Calculated properties

compound; space group; theory; real relative permittivity (n² − k²) at 633 nm; imaginary relative permittivity (2nk) at 633 nm
TmRuSi; Pnma; r2SCAN; 4.1; 18
ZrNiSn; P63mc; r2SCAN; 11; 24
Zr2CrAl3; P63/mmc; r2SCAN; -0.16; 24
Ti6Sb2N; P-3m1; r2SCAN; -3.5; 19
InAlSe2; I4/mcm; r²SCAN+rVV10; 7.4; 2.7
MgIr3B2; P6/mmm; r2SCAN; 11; 12
Y2PdPt; P4/mmm; r2SCAN; -4.4; 8.5
TiRhIn; P4/mmm; r2SCAN; 7.1; 21
YSc3Rh; Pmmn; r2SCAN; -0.21; 18
FeRu3O6; Cmmm; r²SCAN+U; 0.36; 4.8
YTiC2; P63/mmc; r2SCAN; 3.7; 8.2
Sr3Mn2O5Cl2; I4/mmm; r²SCAN+U; 0.77; 3.0
Zr3RhN; Cmcm; r2SCAN; -2.8; 19
ZrMoSi; Pmmn; r2SCAN; 4.9; 24
ScCoPdGa; F-43m; r2SCAN; -0.15; 14
Ir2AgGa2; P4/mbm; r2SCAN; -4.7; 14